{"formula": "Cu2YLaAs4", "sg": "P4mm", "xc": "DFT (r2SCAN)", "As 4s orbital occupancy per atom": 1.6, "E_F-referenced center of mass of the occupied As 4s partial DOS [eV]": -10.89, "As 4p orbital occupancy per atom": 3.7, "E_F-referenced center of mass of the occupied As 4p partial DOS [eV]": -3.06}
{"formula": "Bi2MgRhO6", "sg": "P21/c", "xc": "DFT (r2SCAN)", "Bi 6s orbital occupancy per atom": 1.8, "E_F-referenced center of mass of the occupied Bi 6s partial DOS [eV]": -9.04, "Bi 6p orbital occupancy per atom": 1.3, "E_F-referenced center of mass of the occupied Bi 6p partial DOS [eV]": -4.55, "Rh 4d orbital occupancy per atom": 7.1, "E_F-referenced center of mass of the occupied Rh 4d partial DOS [eV]": -3.12}
{"formula": "LiBO2 (lithium metaborate)", "sg": "P21/c", "xc": "DFT (r2SCAN)", "B 2p orbital occupancy per atom": 1.1, "VBM-referenced center of mass of the occupied B 2p partial DOS [eV]": -4.68, "O 2p orbital occupancy per atom": 5.0, "VBM-referenced center of mass of the occupied O 2p partial DOS [eV]": -2.64}
{"formula": "Ga4Hg3I4", "sg": "C2/m", "xc": "r2SCAN+rVV10", "Hg 5d orbital occupancy per atom": 10, "E_F-referenced center of mass of the occupied Hg 5d partial DOS [eV]": -6.91, "Ga 4s orbital occupancy per atom": 1.9, "E_F-referenced center of mass of the occupied Ga 4s partial DOS [eV]": -4.74, "Ga 4p orbital occupancy per atom": 1.3, "I 5p orbital occupancy per atom": 5.1}
{"formula": "NaYbB4H16", "sg": "C2/c", "xc": "DFT (r2SCAN)", "Yb 5d orbital occupancy per atom": 1.8, "VBM-referenced center of mass of the occupied Yb 5d partial DOS [eV]": -2.70, "Yb 4f orbital occupancy per atom": 13.1, "VBM-referenced center of mass of the occupied Yb 4f partial DOS [eV]": -1.36, "B 2p orbital occupancy per atom": 2.7, "VBM-referenced center of mass of the occupied B 2p partial DOS [eV]": -1.49}
{"formula": "V2(SO4)3", "sg": "C2/c", "xc": "r2SCAN+U", "V 3d orbital occupancy per atom": 3.1, "VBM-referenced center of mass of the occupied V 3d partial DOS [eV]": -2.32, "S 3p orbital occupancy per atom": 1.2, "VBM-referenced center of mass of the occupied S 3p partial DOS [eV]": -7.50, "O 2p orbital occupancy per atom": 4.9, "VBM-referenced center of mass of the occupied O 2p partial DOS [eV]": -4.31}
{"formula": "Co2La2P2N", "sg": "C2/m", "xc": "DFT (r2SCAN)", "P 3p orbital occupancy per atom": 3.7, "E_F-referenced center of mass of the occupied P 3p partial DOS [eV]": -3.86, "N 2p orbital occupancy per atom": 4.0, "E_F-referenced center of mass of the occupied N 2p partial DOS [eV]": -4.22}
{"formula": "Sn6As5", "sg": "C2/m", "xc": "r2SCAN+rVV10", "Sn 5s orbital occupancy per atom": 1.6, "E_F-referenced center of mass of the occupied Sn 5s partial DOS [eV]": -6.50, "Sn 5p orbital occupancy per atom": 2.1, "As 4s orbital occupancy per atom": 1.7, "E_F-referenced center of mass of the occupied As 4s partial DOS [eV]": -10.86, "As 4p orbital occupancy per atom": 3.6}
{"formula": "AuZr4C3", "sg": "P63/mmc", "xc": "DFT (r2SCAN)", "Zr 4d orbital occupancy per atom": 2.8, "Au 5d orbital occupancy per atom": 9.6, "E_F-referenced center of mass of the occupied Au 5d partial DOS [eV]": -4.90, "C 2p orbital occupancy per atom": 3.3, "E_F-referenced center of mass of the occupied C 2p partial DOS [eV]": -2.98}
{"formula": "Nb4SiSb2", "sg": "I4/mcm", "xc": "DFT (r2SCAN)", "Nb 4d orbital occupancy per atom": 4.4, "E_F-referenced center of mass of the occupied Nb 4d partial DOS [eV]": -2.62, "Si 3p orbital occupancy per atom": 2.7, "E_F-referenced center of mass of the occupied Si 3p partial DOS [eV]": -4.55, "Sb 5s orbital occupancy per atom": 1.5, "E_F-referenced center of mass of the occupied Sb 5s partial DOS [eV]": -10.26}
{"formula": "TlK3Cs2Br6", "sg": "C2/m", "xc": "r2SCAN+rVV10", "Cs 5p orbital occupancy per atom": 6.0, "VBM-referenced center of mass of the occupied Cs 5p partial DOS [eV]": -6.79, "K 3p orbital occupancy per atom": 6.0, "VBM-referenced center of mass of the occupied K 3p partial DOS [eV]": -11.96, "Tl 6s orbital occupancy per atom": 2.0, "VBM-referenced center of mass of the occupied Tl 6s partial DOS [eV]": -3.32}
{"formula": "Tl3SbS4", "sg": "P-1", "xc": "r2SCAN+rVV10", "S 3p orbital occupancy per atom": 4.6, "VBM-referenced center of mass of the occupied S 3p partial DOS [eV]": -2.09}